Simulation summary

Calculations on recoil-free γ-ray resonance absorption by tin-119 in Zr6NiSn2H10 (P-62c, hexagonal) with DFT (r2SCAN) yield a Sn isomer shift δ (vs. CaSnO3 or SnO2) of 1.71 mm/s, a Sn quadrupole splitting of -0.93 mm/s, a Vzz at the Sn nucleus of 11.2 ×10²¹ V/m² and an asymmetry parameter of the electric field gradient at Sn of 0.00. Calculations on recoil-free γ-ray resonance absorption by tin-119 in HoRhSn (P-62m, hexagonal) with DFT (r2SCAN) yield a Sn isomer shift δ (vs. CaSnO3 or SnO2) of 1.69 mm/s, a Sn quadrupole splitting of 0.77 mm/s, a Vzz at the Sn nucleus of -8.68 ×10²¹ V/m² and an asymmetry parameter of the electric field gradient at Sn of 0.69. With DFT (r2SCAN), we obtain for recoil-free γ-ray resonance absorption by tin-119 in LuCuSn (P6_3/mmc, hexagonal) a Sn isomer shift δ (vs. CaSnO3 or SnO2) of 1.61 mm/s, a Sn quadrupole splitting of -0.42 mm/s, a Vzz at the Sn nucleus of 5.03 ×10²¹ V/m² and an asymmetry parameter of the electric field gradient at Sn of 0.00. With r²SCAN+rVV10, we obtain for the 119Sn Mössbauer spectrum of K2PuSnTe4 (P2/m) a Sn isomer shift δ (vs. CaSnO3 or SnO2) of 3.00 mm/s, a Sn quadrupole splitting of -0.19 mm/s, a Vzz at the Sn nucleus of 2.25 ×10²¹ V/m² and an asymmetry parameter of the electric field gradient at Sn of 0.04. With DFT (r2SCAN), we obtain for recoil-free γ-ray resonance absorption by tin-119 in LaRh2SnSb (P4/nmm, tetragonal) a Sn isomer shift δ (vs. CaSnO3 or SnO2) of 1.62 mm/s, a Sn quadrupole splitting of 0.84 mm/s, a Vzz at the Sn nucleus of -10.1 ×10²¹ V/m² and an asymmetry parameter of the electric field gradient at Sn of 0.00. Calculations on recoil-free γ-ray resonance absorption by tin-119 in CaNi2Sn2 (I4/mmm, tetragonal) with DFT (r2SCAN) yield a Sn isomer shift δ (vs. CaSnO3 or SnO2) of 1.81 mm/s, a Sn quadrupole splitting of -1.02 mm/s, a Vzz at the Sn nucleus of 12.3 ×10²¹ V/m² and an asymmetry parameter of the electric field gradient at Sn of 0.00. With r²SCAN+rVV10, we obtain for recoil-free γ-ray resonance absorption by tin-119 in PbSn3Br8 (R-3m, rhombohedral) a Sn isomer shift δ (vs. CaSnO3 or SnO2) of 4.27 mm/s, a Sn quadrupole splitting of -0.18 mm/s, a Vzz at the Sn nucleus of 2.12 ×10²¹ V/m² and an asymmetry parameter of the electric field gradient at Sn of 0.03. Calculations on the 119Sn Mössbauer spectrum of Mn2Fe3Sn(PO4)6 (P1) with DFT (r2SCAN) yield a Sn isomer shift δ (vs. CaSnO3 or SnO2) of -0.25 mm/s, a Sn quadrupole splitting of -0.30 mm/s, a Vzz at the Sn nucleus of 3.26 ×10²¹ V/m² and an asymmetry parameter of the electric field gradient at Sn of 0.80. Calculations on recoil-free γ-ray resonance absorption by tin-119 in ScRu2Sn (P4/mmm, tetragonal) with DFT (r2SCAN) yield a Sn isomer shift δ (vs. CaSnO3 or SnO2) of 1.29 mm/s, a Sn quadrupole splitting of 0.61 mm/s, a Vzz at the Sn nucleus of -7.34 ×10²¹ V/m² and an asymmetry parameter of the electric field gradient at Sn of 0.00. With r²SCAN+rVV10, we obtain for recoil-free γ-ray resonance absorption by tin-119 in Rb3USn2S6 (C2/m, monoclinic) a Sn isomer shift δ (vs. CaSnO3 or SnO2) of 3.88 mm/s, a Sn quadrupole splitting of 0.06 mm/s, a Vzz at the Sn nucleus of -0.65 ×10²¹ V/m² and an asymmetry parameter of the electric field gradient at Sn of 0.71. Calculations on recoil-free γ-ray resonance absorption by tin-119 in NiSn4 (Ccce, orthorhombic) with DFT (r2SCAN) yield a Sn isomer shift δ (vs. CaSnO3 or SnO2) of 2.43 mm/s, a Sn quadrupole splitting of -0.73 mm/s, a Vzz at the Sn nucleus of 7.97 ×10²¹ V/m² and an asymmetry parameter of the electric field gradient at Sn of 0.84. Calculations on recoil-free γ-ray resonance absorption by tin-119 in Pd2CuSn (Fm-3m, cubic) with DFT (r2SCAN) yield a Sn isomer shift δ (vs. CaSnO3 or SnO2) of 1.38 mm/s and a Sn quadrupole splitting of 0.00 mm/s.